First-principles data

P-6m2 WN(10-10) on P21/m HfSe3(001) by r2SCAN+rVV10 -> shortest distance across the interface 3.22 Å, interface dipole Δ 0.01 eV
betaII-FeLi2O4Si by r2SCAN+U -> largest spin magnetic moment in an atom-centered sphere 3.34 Bohr magnetons, E(best non-AM order) − E(best AM order) -3.6 meV per magnetic atom